DFT results

Compound & Symmetry & System & Theory & Remark & Result \\
\hline
Mn2CoRhZn4 & P4/mmm & 2 + 2 superlattice & HSEsol & - & mean density of states in a window of roughly ±0.4 eV centred on EF 0.285 states/eV per atom; electron spin polarization in an energy window around EF -30.55 %; largest on-site spin moment 4.217 μB \\
NbW3Se6Te2 & No. 187 & +1.6% uniaxial strain along [1-100] & rev-vdW-DF2 & - & mean density of states in a window of roughly ±0.4 eV centred on EF 0.262 states/eV per atom; elastic strain energy 1.496 meV per atom; applied uniaxial stress (σ > 0 for tension) 1.441 GPa \\
Rh2PtAl & No. 119 & Al-site Pb (Pb_Al), 1 in 8 & r2SCAN+rVV10 & - & mean density of states in a window of roughly ±0.4 eV centred on EF 0.969 states/eV per atom \\
Sn2GeSi & No. 8 & neutral missing Si atom (V_Si) (site 3 of 3), 24-atom cell & DFT-r2SCAN & - & mean density of states in a window of roughly ±0.4 eV centred on EF 0.183 states/eV per atom \\
Fe7Pt2Ni5 & No. 123 & - & AM05 & - & mean density of states in a window of roughly ±0.4 eV centred on EF 0.823 states/eV per atom; electron spin polarization in an energy window around EF -43.54 %; largest on-site spin moment 2.634 μB \\
NbRu3O8 & No. 12 & +2% biaxial strain in the (001) plane, other dimensions held & DFT-r2SCAN & - & mean density of states in a window of roughly ±0.4 eV centred on EF 0.678 states/eV per atom; elastic strain energy 14.68 meV per atom; average in-plane normal stress (+ tensile, − compressive) 10.90 GPa \\
Mn14CrCo & P4/mmm & - & DFT-PBEsol & - & mean density of states in a window of roughly ±0.4 eV centred on EF 1.436 states/eV per atom \\
Ti3Ta2NbRu6 & No. 99 & - & TM & - & mean density of states in a window of roughly ±0.4 eV centred on EF 1.021 states/eV per atom \\
LaFeMnSi2 & No. 22 & - & DFT-r2SCAN & doubtful & mean density of states in a window of roughly ±0.4 eV centred on EF 0.567 states/eV per atom; electron spin polarization in an energy window around EF 30.54 %; maximum zone-centre vibrational frequency of the computational cell 372.7 cm^-1; largest on-site spin moment 3.555 μB \\
TiSi2 (titanium disilicide) & No. 153 & Ti-site Sn (Sn_Ti), 1 in 9 & rMS-RPBEl & - & mean density of states in a window of roughly ±0.4 eV centred on EF 0.374 states/eV per atom \\
SrPt2Zn3 & No. 12 & - & DFT-r2SCAN & - & mean density of states in a window of roughly ±0.4 eV centred on EF 0.341 states/eV per atom; energy difference ΔE with respect to the P6/mmm phase 19.76 meV per atom \\
CuO & P42/mmc & - & v2-sregTM & - & mean density of states in a window of roughly ±0.4 eV centred on EF 0.572 states/eV per atom \\
LaPdNi4 & No. 65 & neutral missing Ni atom (V_Ni) (11-fold site), 36-atom cell & WC & - & mean density of states in a window of roughly ±0.4 eV centred on EF 1.256 states/eV per atom; electron spin polarization in an energy window around EF -29.32 %; net magnetic moment of the simulation cell (spin only) 6.558 μB; largest on-site spin moment 0.314 μB \\
PdAu6In & No. 69 & - & WC & - & mean density of states in a window of roughly ±0.4 eV centred on EF 0.340 states/eV per atom \\
MoPt2 & No. 71 & - & revTPSS & - & mean density of states in a window of roughly ±0.4 eV centred on EF 0.594 states/eV per atom \\
Sr5As3 & No. 193 & Sr-site Ba (Ba_Sr) (3-fold site), 1 in 20 & DFT-r2SCAN & - & mean density of states in a window of roughly ±0.4 eV centred on EF 0.250 states/eV per atom \\